compound  method  remark  result
Im$\bar{3}$m Li (110)/P6$_3$/mcm Zr$_5$Al$_3$C (10$\bar{1}$0) interface, fit 2  r²SCAN+rVV10  -  work of separation 1.81 J/m²; shortest distance across 2.71 Å; contact potential -1.41 eV
Fm$\bar{3}$m ScAs (100)/P6$_3$/mcm Nb$_5$N$_6$ (0001) interface  r²SCAN+rVV10  -  work of separation 1.67 J/m²; shortest distance across 2.67 Å; contact potential 0.88 eV
Fm$\bar{3}$m Co$_2$FeSi (100)/Pm$\bar{3}$m CuAu$_3$ (100) interface, fit 2  r²SCAN+rVV10  -  work of separation 4.24 J/m²; shortest distance across 2.60 Å; contact potential -0.715 eV
P6$_3$/m Sr$_3$GaN$_3$ (0001)/Fm$\bar{3}$m PbF$_2$ (111) interface  r²SCAN+rVV10  -  work of separation 1.37 J/m²; shortest distance across 2.43 Å; interface dipole -0.810 eV
P6$_3$/m Nb$_3$Se$_4$ (10$\bar{1}$0)/R$\bar{3}$m KLaTe$_2$ (10$\bar{1}$4) interface  r²SCAN+rVV10  this method failed a lab check: work of separation  work of separation 1.08 J/m²
R-3m CdCN2(11-20) on I41/amd ThSiO4(100), fit 2  r²SCAN+rVV10  -  work of separation 1.05 J/m²; shortest distance across 2.17 Å; interface dipole -0.683 eV
Ag (001)/W-terminated W$_2$B (001) interface  r²SCAN+rVV10  -  work of separation 3.14 J/m²; work of adhesion (at most twice the metal's surface energy) 2.59 J/m²; contact angle 0 degrees; spacing 2.26 Å
F$\bar{4}$3m BN (100)/I4/mcm Ba$_3$SiO$_5$ (001) interface  r²SCAN+rVV10  -  work of separation 2.47 J/m²; shortest distance across 1.43 Å; interface dipole 5.78 eV
Cmcm ScGe$_2$ (010)/Cmcm CrB (010) interface  r²SCAN+rVV10  -  work of separation 4.25 J/m²; shortest distance across 2.33 Å
I4/mcm AgAuF4(101) on P3121 Se(10-10)  r²SCAN+rVV10  -  work of separation 0.29 J/m²; shortest distance across 2.56 Å; interface dipole 1.60 eV
Pm-3m K3OI(110) on I-42d CuGaS2(110)  r²SCAN+rVV10  -  work of separation 0.345 J/m²; shortest distance across 3.20 Å; interface dipole -2.32 eV
P4/mbm Nb3B2(100) on I-42d ZnSnSb2(100)  r²SCAN+rVV10  this method failed a lab check: work of separation  work of separation 2.72 J/m²
P63/mmc ScAl3C3(0001) on P-3m1 ZrSe2(0001)  r²SCAN+rVV10  -  work of separation 1.38 J/m²; shortest distance across 2.85 Å
P$\bar{6}$2m CaAgAs (10$\bar{1}$0)/I4$_1$/amd GdVO$_4$ (100) interface  r²SCAN+rVV10  -  work of separation 0.81 J/m²; shortest distance across 2.29 Å; interface dipole -1.00 eV
RuAl (110)/TiN (110) interface  r²SCAN+rVV10  -  work of separation 3.64 J/m²; work of adhesion (at most twice the metal's surface energy) 3.64 J/m²; contact angle 69.8 degrees; spacing 2.15 Å
Pmn2$_1$ Ag$_3$PSe$_4$ (010)/Pnma YF$_3$ (101) interface  r²SCAN+rVV10  -  work of separation 0.44 J/m²; shortest distance across 2.49 Å; interface dipole -0.26 eV